DFT results

| Crystal | Space group | System | Method | Remark | Result |
|---|---|---|---|---|---|
| hexagonal CaIn2P2 (10-10) with a cubic Mg3NF3 (100) overlayer | - | - | r2SCAN+rVV10 with HSE06 band edges | - | valence offset (film less substrate) -4.13 eV; conduction offset (film less substrate) 0.22 eV |
| Sr-Ca compound Sr5Ca4 | I4/mmm, No. 139 | - | r2SCAN | - | formation energy 0.02 eV/atom |
| BaPr2CuO5 | P4/mbm | - | r2SCAN shifted to the HSE06 gap | 4f levels left out | onset of direct absorption at 1 per μm 3.88 eV; computed onset above band gap 0.28 eV; onset of direct absorption at 10 per μm 4.31 eV; direct absorption at 589 nm 0.00 per μm; efficiency of an ideal solar cell 0.5 μm thick by direct absorption 0.1 % |
| ferroelectric orthorhombic ZrO2 (110) on cubic Cs2PtCl6 (110), coincidence cell 2 | - | - | r2SCAN+rVV10 | - | work of separation 0.410 J/m²; shortest distance across 2.67 Å; interface dipole -0.115 eV |
| cobalt palladium sulfide (CoPd3S4) | P42/m, No. 84 | double counting: fixed, bands: pbesol, kelvin: 600 | PBEsol+DMFT at 600 K with a fixed double counting | - | magnetic ions' share of the states at the poorer edge of the gap by DMFT, taken as 0 if there is no gap or a wide band sets it 27 % |
| palladium sulfide (Pd13S2) | P-1, No. 2 | (211) slab | r2SCAN | - | work function 5.16 eV |
| TiW | Imma | on the lattice of TiV | r2SCAN | - | phonon-limited resistivity at 300 K 18.9 μΩ cm |
| Sr2InGeSe5 | Cmc21, No. 36 | - | r2SCAN+rVV10 | - | formation energy -1.31 eV/atom |
| Sr3Al2Si2 | Immm | - | r2SCAN | - | resistivity times mean free path along worst axis 436 ×10⁻¹⁶ Ω m² |
| calcium magnesium rhodium arsenide (Ca2MgRh4As3) | P-4m2, No. 115 | arsenic-site silicon (4-fold site), 1 in 12 | MACE-MPA-0 (machine-learned potential) | - | substitution energy -0.06 eV |
| Ba-Ag-Sn compound Ba3Ag2Sn7 | Cmmm, No. 65 | - | r2SCAN | - | width of hyperbolic range 0.00 eV; mean interband ε2 from 800 to 2500 nm 45 |
| bismuthinite (Bi2S3) | Pnma | - | HSE06+D3 | - | elastic constant C33 77.8 GPa; elastic constant C44 40.3 GPa; elastic constant C66 14.9 GPa |